rhombohedral ordered Mg₀.₅Cd₀.₅Te (#160), tellurium vacancy (V(Te)), site 3a at 0 0 0.88, in the growth that favours it most
functional: r²SCAN+rVV10 with HSE06 band edges
defect formation enthalpy with the Fermi energy at midgap: 2.13 eV

CaSi2O5 (P-1), Li on Ca's site, site 2i at 0.11 0.53 0.21, in the growth that favours it most
functional: r²SCAN with HSE06 band edges
remark: further charges may be stable
defect formation enthalpy with the Fermi energy at midgap: -0.24 eV

tetragonal NaO₂Pr (#141), substitutional nitrogen impurity at the oxygen site (N(O)), in the growth that favours it most
functional: r²SCAN with HSE06 band edges
remark: further charges may be stable
defect formation enthalpy with the Fermi energy at midgap: 1.54 eV

tetragonal Ag₃BiO₃ (#80), hydrogen at an interstitial site (Hᵢ), in equilibrium with the phases into which the crystal would decompose
functional: r²SCAN with HSE06 band edges
remark: further charges may be stable
defect formation enthalpy with the Fermi energy at midgap: 1.17 eV

hexagonal molybdenum sulfide selenide (#187), sulfur on the selenium site (S(Se)), in the growth that favours it most
functional: r²SCAN+rVV10 with HSE06 band edges
defect formation enthalpy with the Fermi energy at midgap: -0.06 eV

tetragonal N₂SrTi (#129), substitutional oxygen impurity at the nitrogen site (O(N)), site 2c at 0.25 0.25 0.68, in the growth that favours it most
functional: r²SCAN with HSE06 band edges
remark: further charges may be stable
defect formation enthalpy with the Fermi energy at midgap: -0.57 eV

tetragonal ordered Mg₀.₂₅Hg₀.₂₅Zn₀.₅Se (#121), substitutional lithium impurity at the zinc site (Li(Zn)), in the growth that favours it most
functional: r²SCAN+rVV10 with HSE06 band edges
remark: further charges may be stable
defect formation enthalpy with the Fermi energy at midgap: 0.18 eV

Sc2(SeO3)2(SeO4) (P21/c), Cl on O's site, site 4e at 0.23 0.53 0.48, in equilibrium with the phases into which the crystal would decompose
functional: r²SCAN with HSE06 band edges
defect formation enthalpy with the Fermi energy at midgap: 2.44 eV

monoclinic N₁₀Si₇Sr (#7), nitrogen vacancy (V(N)), site 2a at 0.63 0.13 0.3, in the growth that favours it most
functional: r²SCAN with HSE06 band edges
remark: further charges may be stable
defect formation enthalpy with the Fermi energy at midgap: 2.66 eV

Ga3AlN4 (P-43m), Ga vacancy, in the growth that favours it most
functional: r²SCAN with HSE06 band edges
remark: further charges may be stable
defect formation enthalpy with the Fermi energy at midgap: 7.11 eV

orthorhombic IrSSb (#61), substitutional nitrogen impurity at the sulfur site (N(S)), in the growth that favours it most
functional: r²SCAN with HSE06 band edges
defect formation enthalpy with the Fermi energy at midgap: 3.14 eV

NaY(PO4)F (C2/m), Zr on Y's site, in the growth that favours it most
functional: r²SCAN with HSE06 band edges
defect formation enthalpy with the Fermi energy at midgap: 0.21 eV